| Formula | Symmetry | Case | Method | Result |
|---|---|---|---|---|
| InMn$_8$Ta$_3$ | P3m1, #156 | - | r²SCAN | ΔH$_f$ -0.04 eV/atom |
| ordered In$_{0.2}$Al$_{0.8}$P | I$\bar{4}$, #82 | (100)-oriented surface, 8.8-Å-thick slab | GGA-PBEsol | surface ionization potential (IP) 5.57 eV |
| SnGa$_2$ZnP$_4$ | I$\bar{4}$2m, #121 | - | HSE06+D3 | calculated minimum direct energy gap 2.12 eV; calculated band gap with SOC 2.00 eV; crystallographic density D$_x$ 4.47 g/cm3; energy relative to the most stable decomposition products 7 meV atom⁻¹ |
| Ba2InTaO6 | Fm-3m | N on O's site | r²SCAN with HSE06 band edges | 0–0 transition energy for electron capture starting from charge state 0 3.93 eV; Franck-Condon shift d$_{FC}$ for capture of an electron by a center of charge 0 1.19 eV; avg. phonon energy (e⁻ capture at q = 0) 49 meV; Huang–Rhys factor (lower bound) for electron capture in the 0 charge state 24.1; classical electron capture barrier ΔE$_b$ (initial charge 0) 1.57 eV; vertical emission energy for radiative electron capture by the 0 state 2.74 eV |
| Hg$_2$CdS$_3$ | I$\bar{4}$m2, #119 | (100)-oriented surface, 8.3-Å-thick slab | HSE | γ$_{surf}$ 0.25 J m-2 |
| IrCoTi$_2$Li$_2$Si$_2$ | P$\bar{4}$m2, #115 | - | r²SCAN | electron effective mass m$_n$* (density of states) 3.1 m_0; CB effective density of states at room temperature 1.4e+20 cm^-3; ΔE to next CB 0.00 eV; m$_h$ 1.8 m_0; density of states effective mass of holes 3.3 m_0; effective density of states in the valence band at room temperature 1.5e+20 cm^-3 |
| C$_{15}$H$_{14}$BrNO$_3$ | P$\bar{1}$, #2 | - | r²SCAN+rVV10 | splitting of the top two valence bands 0.14 eV |
| CrTiAs | P$\bar{6}$2m, #189 | - | isotropic Eliashberg theory in PBEsol | T$_c$ (isotropic Migdal–Eliashberg) 0.0 K |